[r2SCAN+rVV10] SiTe (silicon monotelluride) (R3m, #160), temperature: 300: share of the heat-carrying phonons' scattering that is by four-phonon collisions at 300 K by the Boltzmann equation in r2SCAN = 10.5 %, free path beyond which half of the heat is carried at 300 K by the Boltzmann equation in r2SCAN = 29.2 nm
[r2SCAN] RbTlAl2O4 (rubidium thallium aluminum oxide) (Pbca, #61), temperature: 300: share of the heat-carrying phonons' scattering that is by four-phonon collisions at 300 K by the Boltzmann equation in r2SCAN = 12.9 %, free path beyond which half of the heat is carried at 300 K by the Boltzmann equation in r2SCAN = 1.5 nm